DFT results

MnWB [Cmcm, orthorhombic] / r²SCAN / magnetization M: 0.0 μB per atom
PuKO2 [R-3m, rhombohedral] / r²SCAN / magnetization M: 1.2 μB per atom
Au4TiZr2 [I4/mmm, tetragonal] / r²SCAN / magnetization M: 0.1 μB per atom
MnCuBi [P4/nmm] / r²SCAN / magnetization M: 0.0 μB per atom
C12H20N2NiO12 [P-1, triclinic] / r2SCAN+U+rVV10 / magnetization M: 0.0 μB per atom
Co6BaAs2 [P4/mmm, tetragonal] / LDA / magnetization M: 0.7 μB per atom
VSn4 [I-42m] / rMS-RPBEl / magnetization M: 0.0 μB per atom
Pt9CoFe2 [P4/mmm, tetragonal] / r²SCAN / magnetization M: 0.0 μB per atom
AuAs2 [C2/c] / r²SCAN / magnetization M: 0.0 μB per atom
MnSiN2 [P6_3/mmc, hexagonal], lattice parameters set to MnCN2 values / HISS / magnetization M: 1.2 μB per atom
Na3Sn2GeP3 [Cm] / r2SCAN+rVV10 / magnetization M: 0.0 μB per atom
NiRuW2 [I4/mmm, tetragonal], lattice parameters set to W2RuPt values / r²SCAN / magnetization M: 0.0 μB per atom
PuGaBa2S5 [Cmc2_1, orthorhombic] / r2SCAN+rVV10 / magnetization M: 0.0 μB per atom
Ce4LiS5 [I4/m, tetragonal] / r²SCAN / magnetization M: 0.5 μB per atom
W2BiEuO9 [Pnma, orthorhombic] / PBEsol (remark: in its own antiferromagnetic order) / magnetization M: 0.0 μB per atom
AlFe14Ti [Cmmm, orthorhombic] / r²SCAN / magnetization M: 2.1 μB per atom